Calculated properties

PBE0 predicts that eitelite Na2Mg(CO3)2 has a theoretical VBM–CBM gap of 7.39 eV.
DD-r2SCANH with spin-orbit coupling gives LuY(BO3)2 (R-3, no. 148) a theoretical VBM–CBM gap of 8.72 eV.